Calculated properties

CeMnNiGe2 (I-4m2, #119) by DFT (PBEsol) (remark: another spin order may be lower) => magnetic moment per formula unit 3.69 μB
Sc6Zn3Al (P21/m, #11) by r2SCAN meta-GGA => magnetic moment per formula unit 0.00 μB
C14H12CoN2O10 (P-1, #2) by PBEsol+SOC => magnetic moment per formula unit 1.00 μB
Ca2MnBr6 (R-3, #148) by BEEF-vdW (remark: another spin order may be lower) => magnetic moment per formula unit 5.00 μB
La11V12O36 (P1) by r2SCAN+U => magnetic moment per formula unit 0.00 μB
Ba4Nb4O11 (Cmmm, #65) by r2SCAN meta-GGA => magnetic moment per formula unit 0.00 μB
Li4UPu3Se8 (R-3m, #166) by r2SCAN meta-GGA => magnetic moment per formula unit 18.00 μB
AuCrSnTe5 (P21/m, #11) by r2SCAN+rVV10 => magnetic moment per formula unit 0.00 μB